DFT results

According to HSE06 hybrid DFT, a randomly substituted solid solution of V<sub>x</sub>Ge<sub>1−x</sub>O<sub>2</sub> (x = 0.125) (space group P4<sub>2</sub>/mnm) has a computed band gap of 2.9 eV.
According to r2SCAN+U+rVV10, CuRhO<sub>3</sub> (space group P-1) has a cell volume per atom of 10 Å³ per atom.
At the r2SCAN+U level, Sr2NiTeO6 (space group I4/m) shows a mean on-site force constant Φ<sub>ii</sub> of Sr of 109 N/m, a mean on-site force constant Φ<sub>ii</sub> of Ni of 172 N/m, a mean on-site force constant Φ<sub>ii</sub> of Te of 768 N/m and a mean on-site force constant Φ<sub>ii</sub> of O of 197 N/m.
According to r2SCAN meta-GGA, MgPd<sub>2</sub>Zn<sub>10</sub> (space group Fmmm) has a magnitude of e²qQ/h at the Pd site of 135 MHz and a position of the highest-frequency peak in the palladium NQR spectrum of 40.4 MHz.
According to HSE06 + SOC, mobile electrons in Hf<sub>2</sub>RuPdSb<sub>2</sub> (space group I-42d) has a maximum S²σ/τ at 300 K of 6.3 ×10¹⁰ W/(m K² s), a maximum S²σ/τ at 600 K of 18 ×10¹⁰ W/(m K² s) and a maximum S²σ/τ at 900 K of 33 ×10¹⁰ W/(m K² s).
At the r2SCAN+rVV10 shifted to the HSE06 gap level, Na<sub>8</sub>Bi<sub>2</sub>Se (space group Immm) shows a refractive index extrapolated to infinite wavelength of 2.94, a high-frequency dielectric constant of 8.63, a refractive index at 589 nm of 3.41, a birefringence Δn at long wavelengths of 0.188, a birefringence Δn at 589 nm of 0.283 and an absorption threshold for vertical transitions at α = 1 μm⁻¹ of 0.64 eV.
According to r2SCAN with HSE06 band edges, Sr vacancy in SrCuTeF (space group P4/nmm) (in the growth that favours it most) (remark: further charges may be stable) has a formation energy for E<sub>F</sub> in the middle of the band gap of -0.68 eV.
According to r2SCAN meta-GGA, the largely disordered Al<sub>3</sub>Zr–amorphous HfO<sub>2</sub> interface, with 2 O/nm² at the interface (remark: a learned potential made the glass; this method failed its lab check) has an eWF of 3.517 eV.
According to r2SCAN meta-GGA, PmSmTb<sub>2</sub>N<sub>4</sub> (space group P2/m) has an energy separation ΔE to the next valence band of 0.00 eV.
According to r2SCAN+rVV10, IrPSeS<sub>3</sub> (space group C2/m) has a K/μ of 1.93, a longitudinal wave velocity of 3.58 km/s, a transverse sound velocity of 1.98 km/s, a mean acoustic wave velocity of 2.21 km/s, a T<sub>D</sub> of 239 K and a minimum lattice thermal conductivity κ<sub>min</sub> of 0.55 W m⁻¹ K⁻¹.
At the r2SCAN+rVV10 level, Bi-IV (space group Cmce) shows a density of electronic states at ε<sub>F</sub> of 0.45 per eV per atom.
At the r2SCAN meta-GGA level, Ni<sub>7</sub>GaB<sub>2</sub> (space group I4/mmm) shows an EFG V<sub>zz</sub> (Ga) of -0.37 ×10²¹ V/m², a η of the EFG at Ga of 0.00, a magnitude of e²qQ/h at the Ga site of 1.52 MHz, a position of the highest-frequency peak in the gallium NQR spectrum of 0.761 MHz, an EFG V<sub>zz</sub> (B) of 0.17 ×10²¹ V/m² and a η of the EFG at B of 0.00.
According to r2SCAN meta-GGA, AgZnAsS<sub>3</sub> (space group Cc) has an EFG V<sub>zz</sub> (Ag) of 6.73 ×10²¹ V/m², a η of the EFG at Ag of 0.84, an EFG V<sub>zz</sub> (Zn) of -2.19 ×10²¹ V/m², a η of the EFG at Zn of 0.83, a magnitude of e²qQ/h at the Zn site of 6.47 MHz and a position of the highest-frequency peak in the zinc NQR spectrum of 1.76 MHz.
At the PET-OMat-S (machine-learned potential) level, the point defect Cu<sub>Fe</sub> in CaIrFeGe<sub>2</sub> (space group I-4m2) (sublattice concentration 1/5) shows a substitution energy of 0.1 eV.
According to DFT (PBEsol), Ba3CaPb2O8 (space group P-3m1) has a lowest Γ-point phonon frequency excluding acoustic modes (imaginary reported as negative) of -119.8 cm^-1.
At the r2SCAN+rVV10 level, RbCu<sub>2</sub>I<sub>3</sub> (space group Cmcm) shows a C<sub>44</sub> of 13.6 GPa, a C<sub>55</sub> of 17.1 GPa and a C<sub>66</sub> of 5.5 GPa.
According to r2SCAN meta-GGA, Rb<sub>2</sub>CuRhCl<sub>6</sub> (space group Fm-3m) has a slope of E<sub>g</sub> versus pressure of 0.7 meV/GPa, a computed band gap volume deformation potential of -0.03 eV, a computed rate of change of the minimum vertical gap with the natural logarithm of volume of -0.29 eV and a bulk modulus of 44.2 GPa.
At the r2SCAN meta-GGA level, Sc4Zn (space group I4/mmm) shows an incompressibility of 63 GPa.
At the DFT (PBEsol) level, NaTiHfTe<sub>4</sub> (space group Cm) shows a cell volume per atom of 30 Å³ per atom.
At the BLYP level, ZrIrSi (space group Pnma) (remark: doubtful: it includes the strain energy of another functional's geometry) shows an E<sub>f</sub> of -1.0 eV/atom.
According to r2SCAN+SOC, the (010) surface of Ti3InN (space group C2/m) (6.2 Å film) has a computed band gap of 0.0 eV.
According to r2SCAN + SOC, CsBeScTe<sub>3</sub> (space group Cmcm) has a spin-orbit-induced spin splitting in the valence band of 0.00 meV, a linear spin-splitting coefficient for holes of 0.00 eV Å, a conduction-band spin splitting of 0.00 meV and a spin-splitting parameter α of the conduction band of 0.00 eV Å.
According to r2SCAN meta-GGA, Ni6GeSb (space group Pmm2) has an imaginary part of the dielectric constant due to interband transitions at 3 eV of 7.7 and an imaginary part of the dielectric constant due to interband transitions at 5 eV of 8.8.
At the r2SCAN+rVV10 level, NaLiY2Cl8 (space group Cmmm) shows an electron effective mass along [001] of 0.56 m_e, an electron effective mass along [010] of 7.0 m_e and an electron effective mass along a of 10 m_e.
At the r2SCAN meta-GGA level, YAu<sub>3</sub>Ga<sub>2</sub> (space group C2/m) shows an E<sub>f</sub> of -0.6 eV/atom.
At the r2SCAN meta-GGA level, SrLaAsS (space group R3m) (remark: signs depend on the cell's orientation) shows a second-harmonic generation coefficient d22 of 21.0 pm/V, a second-harmonic generation coefficient d33 of 19.3 pm/V and a second-harmonic generation coefficient d31 of -7.27 pm/V.
According to TASK, K2MgH4 (space group I4/mmm) has a computed band gap of 6.1 eV.
According to r2SCAN meta-GGA, the Hf<sub>5</sub>B<sub>6</sub>(0 2 1) surface (space group Cmmm) (terminated by Hf over B) has a vacuum work function of 3.8 eV.
According to HSE06 hybrid DFT, TlSe-type TlInTe<sub>2</sub> has a T<sub>D</sub> of 135 K. Experiment gives it a Debye temperature of 148 K (TlSe type).
At the r2SCAN shifted to the HSE06 gap + SOC level, CuAlAt<sub>4</sub> (space group I-4) shows a n(E ⊥ c) at 589 nm of 2.64 and an index of refraction for c-polarized light (589 nm) of 2.71.
According to HSE06 hybrid DFT, ordered Ba<sub>0.5</sub>Sr<sub>0.5</sub>PtSn<sub>3</sub> (space group Amm2) (remark: doubtful) has a DOS near E<sub>F</sub> (about ±0.2 eV) of 0.361 states/eV per atom.
At the DFT (PBEsol) level, CdZr<sub>3</sub>N (space group Pmmm) (in the MgZr<sub>3</sub>N lattice) shows an electron-phonon coupling constant λ of 0.363 and an electron mean free path at 300 K of 4.617 nm.